Calculated properties

- rhombohedral BaCaTi2O6 in R3, rhombohedral: HSE06 total magnetic moment 0.00 μB per formula unit
- Ti3Rh6MnFe2 in C2/m: PBEsol (remark: not the ground state) total magnetic moment 7.83 μB per formula unit
- orthorhombic LiPaO3 in Cmcm, orthorhombic: r2SCAN total magnetic moment 0.00 μB per formula unit
- tetragonal NiPt2Zn in I4/mmm, tetragonal: r2SCAN total magnetic moment 1.38 μB per formula unit
- tetragonal CsICl4 in I4/mcm, tetragonal: r2SCAN+rVV10 total magnetic moment 0.00 μB per formula unit
- trigonal Si3TeS2 in P3m1, trigonal: rev-vdW-DF2 total magnetic moment 0.00 μB per formula unit
- orthorhombic LiYbInPb in Pmmm, orthorhombic: r2SCAN total magnetic moment 0.00 μB per formula unit
- monoclinic Cu7AuGa8O16 in C2/m, monoclinic: r2SCANh total magnetic moment 0.00 μB per formula unit
- orthorhombic AgTlCrO3 in Pnma, orthorhombic: PBE+U (remark: another spin order may be lower) total magnetic moment 2.71 μB per formula unit
- hexagonal V3PS3 in P63/m, hexagonal: r2SCAN total magnetic moment 0.00 μB per formula unit
- monoclinic Ba3InN in C2/m, monoclinic: r2SCAN total magnetic moment 0.00 μB per formula unit
- tetragonal BaMn2Bi2 in I4/mmm, tetragonal: PBEsol total magnetic moment 0.00 μB per formula unit
- hexagonal GdAgO2 in P63/mmc, hexagonal: HSE06 (remark: other calculations of this phase find no net moment) total magnetic moment 7.0 μB per formula unit
- elpasolite K2NaCuF6: vdW-DF2 (remark: not the ground state) total magnetic moment 2.0 μB per formula unit
- SrAuSn3 in I4mm: r2SCAN total magnetic moment 0.00 μB per formula unit
- ZrVH4 in R-3m: PBEsol total magnetic moment 0.00 μB per formula unit
- monoclinic MoO2(TeO3) in P21/m, monoclinic: r2SCAN+rVV10 total magnetic moment 0.00 μB per formula unit
- monoclinic YCuSe2 in P2/m, monoclinic: HSE06 total magnetic moment 0.00 μB per formula unit
- orthorhombic HoNiGa2 in Cmcm, orthorhombic: r2SCAN (remark: 4f moments left out) total magnetic moment 0.00 μB per formula unit
- hexagonal K2TcH9 in P-62m, hexagonal: r2SCAN total magnetic moment 0.00 μB per formula unit
- cubic VPt3 in Pm-3m, cubic: LDA total magnetic moment 1.26 μB per formula unit
- hexagonal YPtPb in P-62m, hexagonal: PBE total magnetic moment 0.00 μB per formula unit
- ZnGeTeO6 in P42nm: r2SCAN total magnetic moment 0.00 μB per formula unit
- monoclinic SrCuAs2O7 in P21/c, monoclinic: r2SCAN+U total magnetic moment 0.00 μB per formula unit
- orthorhombic Cu3NbS4 in I222, orthorhombic: r2SCAN+rVV10 total magnetic moment 0.00 μB per formula unit
- monoclinic Sc2Ti2N3 in C2/m, monoclinic: r2SCAN total magnetic moment 1.11 μB per formula unit
- triclinic Ba3La8AuF32 in P1, triclinic: PBE0 (remark: the magnetic order is undecided) total magnetic moment 1.00 μB per formula unit
- rhombohedral Zr4BN in R-3m, rhombohedral: r2SCAN total magnetic moment 0.00 μB per formula unit
- hexagonal BaCrSe3 in P63/mmc, hexagonal: r2SCAN total magnetic moment 0.00 μB per formula unit
- orthorhombic Li2Sr2Ge3 in Cmcm, orthorhombic: PBEsol total magnetic moment 0.00 μB per formula unit
- tetragonal TlAgHg2Te4 in I-42m, tetragonal: r2SCAN total magnetic moment 0.00 μB per formula unit
- tetragonal YMn6Ge2 in I4/mmm, tetragonal: r2SCAN+rVV10 total magnetic moment 7.36 μB per formula unit